Calculated properties

| Crystal | System | Method | Remark | Result |
|---|---|---|---|---|
| interstitial Li at the Si/Si₀.₇₅Ge₀.₂₅(001) interface | 2D concentration of 0.83×10¹⁴ atoms per cm² | r2SCAN | the alloy is an ordered stand-in | segregation energy (from the interior of Si0.75Ge0.25) 0.00 eV; segregation energy (from the interior of Si) -0.03 eV |
| Ge/Si₀.₂₅Ge₀.₇₅(001) heterojunction with an interfacial Ge or Si atom replaced by Zn | 2D concentration of 1.59×10¹⁴ atoms per cm² | HSE06 | the alloy is an ordered stand-in | segregation energy (from the interior of Si0.25Ge0.75) -0.15 eV; segregation energy (from the interior of Ge) 0.05 eV; partition energy (inside Ge less inside Si0.25Ge0.75) -0.20 eV |